DFT results

Nd2HoIn3Te6 in #12 was studied in r²SCAN+rVV10 (remark: 4f levels left out), where its calculated band-gap energy (incl. SOC) equals 0.00 eV.
Within r²SCAN, Na3Mn2ThSe6 in #12 is found to have a calculated band-gap energy (incl. SOC) of 0.00 eV.
Within r²SCAN, Ca2Au3Al in Fmmm is found to have a calculated band-gap energy (incl. SOC) of 0.00 eV.
Within r²SCAN+rVV10, Y4AsTe3 in #65 is found to have a calculated band-gap energy (incl. SOC) of 0.00 eV.
Within r²SCAN, CePa8 in #139 is found to have a calculated band-gap energy (incl. SOC) of 0.00 eV.
Within r²SCAN, Ta5Nb5Mo2 in #12 is found to have a calculated band-gap energy (incl. SOC) of 0.00 eV.
W4Sb(N2)(N3)23 in #1 was studied in HSE06+D3, where its calculated band-gap energy (incl. SOC) equals 1.15 eV, its volumetric mass density equals 2.74 g cm⁻³ and its formation energy ΔEcp relative to the most competing phases equals 779 meV per atom.
Within r²SCAN, LaAuPb in #194 is found to have a calculated band-gap energy (incl. SOC) of 0.00 eV.